crystal, symmetry, theory, cell volume (12 atoms) [Å³]
HgF2, Fm-3m, vdW-DF3-opt2, 173.6